1. calcite CaCO3: PBEsol m_e* 1.75 m_e
2. KLi2BAs2 [I4/mmm]: r²SCAN bulk modulus 28 GPa
3. Li2Pb2Te3 (lithium lead telluride) [R-3m]: HSE06 calculated E_g^dir 1.71 eV
4. La5DyAl2 intermetallic [P21/m]: r²SCAN E_form -0.25 eV/atom